First-principles data

Formula; Space group; Theory; AFQMC correction to the cohesive energy [eV per atom]
ScAl(BO₃)₂; R-3; AFQMC on cohesion (against r²SCAN); -0.04
Ba₄BiSbO; I4mm; AFQMC on cohesion (against r²SCAN+rVV10); -0.30